{"formula": "Pt3PdTe4", "sg": "C2/m", "xc": "hybrid DFT (HSE06)", "unit-cell volume (Z = 2) [Å³]": 344.5}
{"formula": "BiSeS", "sg": "C2/m", "xc": "optB88-vdW", "cell volume [Å³]": 631.4, "number of formula units Z": 8}
{"formula": "Rh5Ta", "sg": "P-62m", "xc": "N12", "cell volume V [Å³]": 85.11, "number of atoms in the cell": 6, "volume per atom [Å³]": 14.19}
{"formula": "NbTiSe", "sg": "P4/nmm", "xc": "HSE06+D3(BJ)", "cell volume [Å³]": 101.0, "number of formula units Z": 2}
{"formula": "HfBBi", "sg": "P-3m1", "xc": "r2SCAN+rVV10", "unit cell volume [Å³]": 112.8, "number of formula units Z": 2}
{"formula": "rhombohedral GeSe", "sg": "R3m", "xc": "rSCAN", "remark": "doubtful: it relaxed to a cell whose proportions differ from the given one's by over 8%", "unit-cell volume (hexagonal axes) [Å³]": 142.8, "number of atoms in the cell": 6}
{"formula": "Ag2MoO4", "sg": "Fd-3m", "xc": "BEEF-vdW", "unit cell volume (56 atoms) [Å³]": 866.9}
{"formula": "chalcopyrite SnBeAs2", "xc": "DFT (r2SCAN)", "unit cell volume [Å³]": 355.8, "number of formula units Z": 4}
{"formula": "InPd2Hf2", "sg": "P4/mbm", "xc": "DFT (PBE)", "unit-cell volume (10 atoms) [Å³]": 193.7, "volume per atom [Å³]": 19.37}
{"formula": "Rh4ZrHf", "sg": "F-43m", "xc": "DFT-LDA", "cell volume V [Å³]": 376.2, "number of atoms in the cell": 24}
{"formula": "Ti6O11", "sg": "Imm2", "xc": "r2SCAN+U", "unit cell volume [Å³]": 411.4, "number of atoms in the cell": 34, "volume per atom [Å³]": 12.10}
{"formula": "FeYB", "sg": "P4/nmm", "xc": "r2SCAN+rVV10", "cell volume V [Å³]": 94.44, "number of atoms in the cell": 6}
{"formula": "W3P", "sg": "I-42m", "xc": "DFT (r2SCAN)", "unit cell volume (32 atoms) [Å³]": 465.3, "volume per atom [Å³]": 14.54}
{"formula": "UBe2Si2", "sg": "C2/m", "xc": "DFT (r2SCAN)", "cell volume V (10 atoms) [Å³]": 159.8}
{"formula": "Al6La", "sg": "Pm-3m", "xc": "DFT-LDA", "unit cell volume [Å³]": 209.9, "number of atoms in the cell": 7}
{"formula": "Sn4Ir2Mn", "sg": "R-3m", "xc": "BEEF-vdW", "remark": "not the ground state", "unit-cell volume (hexagonal axes, Z = 3) [Å³]": 426.5}
{"formula": "nitratine (NaNO3)", "sg": "R-3c", "xc": "DFT (PBEsol)", "unit cell volume (hexagonal axes, 30 atoms) [Å³]": 372.2}
{"formula": "Cu4Sc3", "sg": "I4/mmm", "xc": "SevenNet-0 (machine-learned potential)", "unit cell volume (Z = 2) [Å³]": 231.6}
{"formula": "Rb2CaZn2S4", "sg": "C2/m", "xc": "PET-OMat-S (machine-learned potential)", "volume of the conventional unit cell (18 atoms) [Å³]": 464.7, "volume per atom [Å³]": 25.82}
{"formula": "Ga4HgP4Se", "sg": "R3m", "xc": "hybrid DFT (HSE06)", "volume of the conventional unit cell (hexagonal axes, Z = 3) [Å³]": 654.3}
{"formula": "NiSbO4", "sg": "Cmmm", "xc": "DFT (r2SCAN)", "unit cell volume [Å³]": 125.3, "number of formula units Z": 2}
{"formula": "Na2HgPb", "sg": "F-43m", "xc": "DFT (r2SCAN)", "conventional cell volume [Å³]": 399.5, "number of formula units Z": 4}
{"formula": "Ni2PdPt2Co5", "sg": "P4/mmm", "xc": "DFT (PBEsol)", "cell volume (10 atoms) [Å³]": 119.3, "volume per atom [Å³]": 11.93}
{"formula": "BeAg2GeSe4", "sg": "I-4", "xc": "DFT (r2SCAN)", "volume of the unit cell [Å³]": 368.3, "number of formula units Z": 2}